According to r²SCAN+U and HSE06, CoIn2GeO6 [R3] has an effective e33 along the optimum direction of 1.94 C m⁻², a maximum longitudinal piezoelectric coefficient d33* of 8.6 pC/N, a largest shear piezoelectric strain coefficient of 6.9 pC/N, a magnitude of dh of 8.5 pC/N, a maximum longitudinal g coefficient of 54.6 mV m/N and a maximum thickness-mode electromechanical coupling coefficient k_t² of 10.5 %. According to r²SCAN, BaHo2ZnO5 [Pnma] has a bulk modulus B0 of 144 GPa. According to r²SCAN, tetragonal PtCo₂V₂ [P4/mbm] has an E_form of -0.2 eV per atom. At the GGA-PBEsol level, tetragonal Al₇Cu₂Fe [P4/mnc] shows a plasma energy ħω_p of 3.2 eV, a root mean square electron velocity on the Fermi surface of 0.47 ×10⁶ m/s, a total density of states at EF (spin up + spin down) of 0.24 per eV per atom, a total e–ph coupling constant of 0.33, a transport electron-phonon coupling constant of 0.31 and a phonon energy at 50% of the integrated transport EPC strength λtr of 22 meV. According to r²SCAN, hexagonal Sn₃Mg₆Sr₂ [P6̄2m] has a tin 5s occupation number per atom of 1.7, an occupied Sn 5s band centre relative to EF of -7.40 eV, a tin 5p occupation number per atom of 4.3 and an occupied Sn 5p band centre relative to EF of -2.01 eV. According to r²SCAN, monoclinic CrBi₂S₄ [C2/m] (remark: has imaginary modes) has a largest imaginary phonon frequency of -133 cm-1. According to rev-vdW-DF2, trigonal LuHBrI [P3̄m1] (P3̄m1 ordering, 25% unlike pairs) has an E_form of -1.5 eV per atom. At the r²SCAN level, Nb6C5 on ZnO(0001) shows an interface energy per unit area of -1.26 J/m2. At the r²SCAN level, orthorhombic ZnPdY [Cmcm] shows a real part of the dielectric function at 633 nm of -9.1 and an imaginary part of the dielectric function at 633 nm of 12. According to r²SCAN, monoclinic PtNa₂H₈ [C2/m] has a mh* along b of 0.88 mₑ, a hole mass mh at 8 degrees from [101̄] of 1.1 mₑ and a hole mass mh at 26 degrees from [101] of 6.5 mₑ. According to r²SCAN, hexagonal Bi₂VTi₆ [P6̄2m] has a volume of 19 Å³/atom. At the r²SCAN with HSE06 band edges level, a vacant S site (Va_{S}) in tetragonal GaMg₂AgS₄ [I4̄2m] shows a zero-phonon energy for hole capture at a centre of charge -1 of 3.06 eV, a relaxation energy E_rel (hole capture, initial charge -1) of 0.46 eV, a mean energy of the phonons coupled to hole capture by a centre of charge -1 of 31 meV, a HR factor S, lower limit (h⁺ capture, charge state -1) of 15.1, a classical barrier height Eb for nonradiative h⁺ capture at q = -1 of 3.63 eV and an emission peak energy for radiative hole capture in charge state -1 of 2.59 eV. According to r²SCAN, cubic Al₄GeS₄ [Pa3̄] has a bandgap pressure coefficient αP of -0.5 meV/GPa, a calculated bandgap volume deformation potential αV of 0.02 eV, a calculated volume deformation potential of the minimum direct band gap of -0.06 eV and a bulk modulus of 42.5 GPa. According to r²SCAN, orthorhombic Mg₅Ca₃ [Cmmm] has a single-crystal elastic constant C44 of 7.4 GPa, a single-crystal elastic constant C55 of 32.8 GPa and a single-crystal elastic constant C66 of 28.5 GPa. According to HSE, a N–Zr defect pair (N_{O}–Zr_{La}) in hexagonal lanthanum oxide (remark: the host may rearrange around N_O–Zr_La(+6); N_O–Zr_La(+6) may not be converged; the host may rearrange around N_O(+5); N_O(+5) may not be converged) has a pairing energy (> 0 is attractive) for (N_{O}-Zr_{La})•••••• formed from N_{O}••••• + Zr_{La}• of 0.50 eV. At the r²SCAN level, triclinic Ta₈Tm₇SrC₁₆ [P1̄] shows a density ρ of 11.68 g cm⁻³, an E_compound − E_competing phases of 90 meV per atom and a D(EF) of 0.15 per eV per atom. According to r²SCAN, trigonal PbSnSi [P3m1] has a calculated bandgap energy of 0.0 eV. According to HSE, Gd3InO6 [Ia-3] has a calculated min. direct gap of 3.73 eV, a density ρ of 7.51 g cm⁻³ and an E_compound − E_competing phases of 44 meV per atom. At the r²SCAN shifted to the HSE06 gap level, CsCdPO4 [P21] shows a refractive index extrapolated to infinite wavelength of 1.64, an ion-clamped dielectric constant of 2.70, an index of refraction n for 589 nm light of 1.66, a Δn (long-wavelength limit) of 0.012, a birefringence Δn at 589 nm of 0.013 and an Abbe number (νd) of 56. According to r²SCAN, Zr5Sn3 [P63/mcm] has a F_vib(50 K) of 27 meV per atom, a F_vib(100 K) of 23 meV per atom, a F_vib(200 K) of 3 meV per atom, a F_vib(298 K) of -29 meV per atom, a F_vib(600 K) of -169 meV per atom and a F_vib(1000 K) of -415 meV per atom. At the r²SCAN level, Zr3NiPt2ZnIn2 [Amm2] shows a mean Bader atomic volume of zirconium of 14.1 Å3, a mean Bader atomic volume of nickel of 15.8 Å3, a mean Bader atomic volume of platinum of 25.1 Å3, a mean Bader atomic volume of zinc of 14.9 Å3 and a mean Bader atomic volume of indium of 19.9 Å3. At the r²SCAN level, monoclinic ZrTlF₅ [P2₁/c] shows a single-crystal elastic constant C11 of 52.5 GPa, a single-crystal elastic constant C12 of 25.4 GPa, a single-crystal elastic constant C13 of 44.9 GPa, a single-crystal elastic constant C22 of 114 GPa, a single-crystal elastic constant C23 of 39.5 GPa and a single-crystal elastic constant C33 of 95.9 GPa. According to r²SCAN, triclinic CdKGeAs₂ [P1̄] has a shear modulus G of 16 GPa and a Young modulus of 40 GPa. At the r²SCAN+U level, Fe2GeO4 [I41/a] shows an EFG tensor eigenvalue Vzz for Fe of 15.6 ×10²¹ V/m², an EFG asymmetry parameter η at the Fe site of 0.82, an EFG tensor eigenvalue Vzz for Ge of -0.23 ×10²¹ V/m², an EFG asymmetry parameter η at the Ge site of 0.43, an absolute value of the nuclear quadrupole coupling constant of germanium of 1.11 MHz and a highest nuclear quadrupole resonance frequency of germanium of 0.182 MHz.